[r2SCAN+U] Mn(SO4)F (C2/c): M_tot = 4.00 μB per formula unit
[PBE+D3(BJ)] MoReS2Se2 (#187): total magnetic moment = 0.47 μB/formula unit
[PBEsol+SOC] chromium arsenide (CrAs) (#109) (remark: another spin order may be lower): magnetic moment = 2.80 μB per formula unit
[DFT-LDA] BiFeB2O6 (R-3) (remark: not the ground state): total magnetic moment per formula unit = 5.0 μB
[GGA-PBEsol] Ru6Ag6ZnAlGe2Si2 (#99): total spin moment per formula unit = 0.00 μB
[r²SCAN] CuAgZn2 (#123): magnetic moment = 0.00 μB per formula unit
[GGA-PBEsol] CoNiGe2 (#25): net moment m per formula unit = 0.34 μB
[r2SCAN+rVV10] Bi2TeI (#166): total spin moment per formula unit = 0.00 μB
[r²SCAN] CaSc3Fe (#221): magnetic moment per formula unit = 0.14 μB
[GGA-PBEsol] La6CuZn (#123): magnetic moment = 0.00 μB/formula unit
[r2SCAN+rVV10] MnGe3S8F48 (#12) (remark: the magnetic order is undecided): total magnetic moment = 3.0 μB/formula unit
[r²SCAN] KAuCd3 (#63): total magnetic moment = 0.00 μB/formula unit